crystal; space group; method; result
CuNbO3; R3c, No. 161; at 0 K, r2SCAN; "largest clamped Pockels coefficient r 107.31 pm/V; clamped n³r in the best direction 3249.7 pm/V; largest clamped n³r over the permittivity along the field 28.70 pm/V"
SrCa3Sb4S8F4; P1, No. 1; at 0 K, r2SCAN+rVV10; "largest clamped Pockels coefficient r 1.85 pm/V; largest clamped n³r 18.8 pm/V; clamped n³r over the permittivity along the field in the best direction 1.36 pm/V"